Formula & Symmetry & Theory & Remark & Total spin moment [μB per formula unit] \\
\hline
HfNbTi2O8 & Cmm2 & PBEsol & another spin order may be lower & 0.79 \\
La$_{8}$Mo$_{7}$O$_{24}$ & P$\bar{1}$, No. 2 & r2SCAN+U & - & 0.00 \\
CuZn$_{2}$V$_{2}$O$_{8}$ & P$\bar{1}$, No. 2 & r2SCAN+U & - & 0.00 \\
Na$_{2}$UO$_{4}$ & Pbam, No. 55 & r²SCAN & - & 0.00 \\
Ti$_{2}$NbAuN & P4/mmm, No. 123 & r²SCAN & - & 0.32 \\
SrTiF$_{6}$ & P2/c, No. 13 & r²SCAN & - & 0.00 \\
D8₈ Mn$_{5}$Si$_{3}$ & - & r²SCAN & - & 14.02 \\
FeCo$_{5}$ & Cm, No. 8 & PBEsol & another spin order may be lower & 10.16 \\
YTe3Se & P4/nmm & vdW-DF3-opt2 & - & 0.00 \\
GdTlSe2 & R-3m & HSE06 & other calculations of this phase find no net moment & 7.0 \\
CsMgCd & P$\bar{4}$3m, No. 215 & r²SCAN & - & 0.00 \\
L21 Co$_{2}$FeGe & - & PBEsol & - & 5.44 \\
HfMnGe & P-62m & r²SCAN & - & 2.8 \\
Sc$_{3}$Ti$_{5}$N$_{5}$ & C2/m, No. 12 & r²SCAN & - & 0.00 \\
Ti2FeCoAl8 & I4/mmm & AM05 & another spin order may be lower & 0.85 \\
Cs$_{2}$Ag$_{2}$MnTe$_{4}$ & I$\bar{4}$m2, No. 119 & r2SCAN+rVV10 & - & 0.00 \\